Calculated properties

According to r2SCAN, Zr4BiAsP2 (P-6m2, no. 187) (remark: metallic, and in good metals electrons carry most of the heat) has a K/μ of 1.66, a longitudinal speed of sound of 5.59 km s⁻¹, a transverse sound velocity of 3.23 km s⁻¹, a Debye velocity of 3.59 km s⁻¹, a characteristic Debye temperature Θ of 389 K and a minimum lattice thermal conductivity of 0.89 W/(m·K).

At the r2SCAN+U level, ZnCrSnF6 (Cc) shows a K/μ of 2.33, a longitudinal speed of sound of 3.08 km s⁻¹, a transverse sound velocity of 1.61 km s⁻¹, a Debye velocity of 1.80 km s⁻¹, a characteristic Debye temperature Θ of 215 K and a minimum lattice thermal conductivity of 0.57 W/(m·K).

At the r2SCAN+rVV10 level, rubidium hexachlorostannate(IV) (Fm-3m, no. 225) shows a K/μ of 1.83, a longitudinal speed of sound of 3.08 km s⁻¹, a transverse sound velocity of 1.73 km s⁻¹, a Debye velocity of 1.93 km s⁻¹, a characteristic Debye temperature Θ of 189 K and a minimum lattice thermal conductivity of 0.40 W/(m·K).

According to r2SCAN+rVV10, La3Au3Bi4 (I-43d, no. 220) has a K/μ of 1.93, a longitudinal speed of sound of 3.37 km s⁻¹, a transverse sound velocity of 1.87 km s⁻¹, a Debye velocity of 2.08 km s⁻¹, a characteristic Debye temperature Θ of 205 K and a minimum lattice thermal conductivity of 0.43 W/(m·K).

At the r2SCAN level, Sr2LaPt (P4/nmm) (remark: metallic, and in good metals electrons carry most of the heat) shows a K/μ of 1.82, a longitudinal speed of sound of 2.91 km s⁻¹, a transverse sound velocity of 1.64 km s⁻¹, a Debye velocity of 1.82 km s⁻¹, a characteristic Debye temperature Θ of 157 K and a minimum lattice thermal conductivity of 0.29 W/(m·K).

At the r2SCAN level, HfPtAu (P4/nmm, no. 129) (remark: metallic, and in good metals electrons carry most of the heat) shows a K/μ of 2.60, a longitudinal speed of sound of 3.99 km s⁻¹, a transverse sound velocity of 2.01 km s⁻¹, a Debye velocity of 2.26 km s⁻¹, a characteristic Debye temperature Θ of 258 K and a minimum lattice thermal conductivity of 0.66 W/(m·K).

At the r2SCAN level, Cs2ZnRu(CN)6 (Fm-3m, no. 225) shows a K/μ of 6.09, a longitudinal speed of sound of 4.79 km s⁻¹, a transverse sound velocity of 1.76 km s⁻¹, a Debye velocity of 2.00 km s⁻¹, a characteristic Debye temperature Θ of 224 K and a minimum lattice thermal conductivity of 0.66 W/(m·K).

At the r2SCAN level, NH4GdP4O12 (C2/c) shows a K/μ of 1.15, a longitudinal speed of sound of 4.92 km s⁻¹, a transverse sound velocity of 3.13 km s⁻¹, a Debye velocity of 3.44 km s⁻¹, a characteristic Debye temperature Θ of 461 K and a minimum lattice thermal conductivity of 1.3 W/(m·K).